Computed values

crystal & symmetry & system & theory & result \\
\hline
HfZrSn$_2$S$_8$ & I$\bar{4}$m2 & - & rev-vdW-DF2 & formation energy -0.9 eV/atom \\
TaNbNiPt & P4mm & - & r²SCAN & formation energy -0.4 eV/atom \\
CoNi$_2$Au$_3$Sn$_6$ & C2/m & - & v2-sregTM & density of states within about 0.4 eV of the Fermi level 0.478 states/eV per atom \\
Sr$_2$Cu$_2$In$_3$ & C2/m & - & r²SCAN & permittivity at 633 nm (ε1) -12; permittivity at 633 nm (ε2) 17 \\
ZnScGaZrN$_4$ & P3m1 & - & r²SCAN & formation energy -1.3 eV/atom \\
Na$_3$Pa$_2$ZrTe$_6$ & C2/m & - & r²SCAN+rVV10 & states at the Fermi level per eV per atom of its element (Pa 6d) 0.43; states at the Fermi level per eV per atom of its element (Pa 5f) 2.05; states at the Fermi level per eV per atom of its element (Zr 4d) 0.79; states at the Fermi level per eV per atom of its element (Te 5s) 0.003; states at the Fermi level per eV per atom of its element (Te 5p) 0.040 \\
KPrSiSe4 & P21 & - & r²SCAN+rVV10 & nearest neighbours (Si–Se) 2.24 Å; nearest neighbours (Pr–Se) 3.00 Å; nearest neighbours (K–Se) 3.33 Å \\
BABF & P$\bar{6}$2c & substitutional Si on the B site (Si$_{\mathrm{B}}$) & r²SCAN with HSE06 band edges & zero phonon line (hole capture at charge -1) 5.83 eV; relaxation energy (hole capture at charge -1) 1.64 eV; mean phonon energy (hole capture at charge -1) 70 meV; lower bound on the Huang Rhys factor (hole capture at charge -1) 23.4; classical barrier to nonradiative capture (hole capture at charge -1) 2.68 eV; emission peak if radiative (hole capture at charge -1) 4.19 eV \\